Q: What does HSE06 give for a random substitutional alloy of Cu₁.₀₈₃Ag₁.₉₁₇AsS₄ (Pmn2₁, no. 31)?
A: The theoretical bandgap bowing coefficient b is 0.53 eV.